First-principles data

Calculations on orthorhombic SrBiO₂Cl (Cmcm, No. 63) with DFT (r2SCAN) yield a strongest infrared line of 325 cm-1, a strongest infrared line's intensity of 1245 km/mol, a total infrared intensity of 2763 km/mol and a highest polar longitudinal frequency of 597 cm-1.

Calculations on monoclinic Na₂BeGeO₄ (P2₁/c, No. 14) with DFT (r2SCAN) yield a strongest infrared line of 765 cm-1, a strongest infrared line's intensity of 564 km/mol, a total infrared intensity of 4221 km/mol and a highest polar longitudinal frequency of 988 cm-1.

With DFT (r2SCAN), we obtain for SrGeN2 (I-42d) a strongest infrared line of 522 cm-1, a strongest infrared line's intensity of 1840 km/mol, a total infrared intensity of 3976 km/mol and a highest polar longitudinal frequency of 805 cm-1.

Calculations on rhombohedral MnAl₂TiO₆ (R3, No. 146) with r2SCAN+U and HSE06 yield a strongest infrared line of 512 cm-1, a strongest infrared line's intensity of 2087 km/mol, a total infrared intensity of 9954 km/mol and a highest polar longitudinal frequency of 806 cm-1.

Calculations on rhombohedral SrNi₂(AsO₄)₂ (R-3, No. 148) with r2SCAN+U and HSE06 yield a strongest infrared line of 752 cm-1, a strongest infrared line's intensity of 2314 km/mol, a total infrared intensity of 6477 km/mol and a highest polar longitudinal frequency of 926 cm-1.

Calculations on hexagonal praseodymium hydroxide with DFT (r2SCAN) yield a strongest infrared line of 150 cm-1, a strongest infrared line's intensity of 1266 km/mol, a total infrared intensity of 2834 km/mol and a highest polar longitudinal frequency of 3805 cm-1.

With DFT (r2SCAN), we obtain for orthorhombic CdAs (Pbca, No. 61) a strongest infrared line of 188 cm-1, a strongest infrared line's intensity of 101 km/mol, a total infrared intensity of 394 km/mol and a highest polar longitudinal frequency of 205 cm-1.

With DFT (r2SCAN), we obtain for wurtzite-derived β-copper gallium oxide a strongest infrared line of 500 cm-1, a strongest infrared line's intensity of 313 km/mol, a total infrared intensity of 1866 km/mol and a highest polar longitudinal frequency of 711 cm-1.